Simulation summary

## ZrCrFe in Amm2
r2SCAN results
log-log slope of magnetic moment versus volume: 1.74
K: 103 GPa